Simulation summary

TiRhPd2 intermetallic [No. 123] by DFT-r2SCAN → compression modulus 215 GPa
PdPtNi2 intermetallic [No. 123] by SCAN → density of states N(E) averaged over approximately EF ± 0.2 eV 0.987 states/eV per atom, Fermi-surface average of vF 3.696 10⁵ m/s, spin polarization near EF -62.32 %, maximum site-projected spin moment 0.997 μ_B
La6PdAg5 [Cmmm] by DFT-r2SCAN → Im ε_inter at ħω = 3 eV 7.4, Im ε_inter at ħω = 5 eV 5.4
YPSe2S2 [No. 2] by r2SCAN+rVV10 → C24 -1.3 GPa, C25 1.7 GPa, C26 -7.5 GPa, C34 1.6 GPa, C35 -2.1 GPa, C36 0.1 GPa
BaMg2Ir intermetallic [No. 63] by DFT-r2SCAN → magnitude of CQ(Mg) 9.93 MHz, max. NQR freq. (Mg) 2.94 MHz
CaB2SiO6 [No. 148] by MACE-MPA-0 (machine-learned potential) → formation energy per atom -2.8 eV/atom
rutile SnO2, point defect In(Sn) by the study of a defect (r2SCAN, against HSE06's band edges, with one trapped carrier's self-interaction removed) → defect formation energy E_f (EF at midgap, most favorable chemical potentials) 1.54 eV
vanadium chromium carbide VCrC [No. 43] by DFT-r2SCAN → C44 108 GPa, C55 122 GPa, C66 158 GPa
cesium manganese bromide Cs2MnBr4 [No. 139] by r2SCAN+rVV10 (remark: not the ground state) → directional harmonic mean hole mass ⟨1/mh*⟩⁻¹ 0.522 m₀, maximum site-projected spin moment 4.627 μ_B
Y3AsS2 [Immm] by DFT-r2SCAN → magnitude of CQ(S) 0.550 MHz, max. NQR freq. (S) 0.305 MHz
CdI2-type HfSe2, point defect F(Se) by DFT-HSE06 (remark: further charges may be stable) → donor level (+/0) above Ev 1.16 eV, donor level (+/0) below Ec 0.01 eV
α-MnSO4 by r2SCAN+U → compression modulus 68 GPa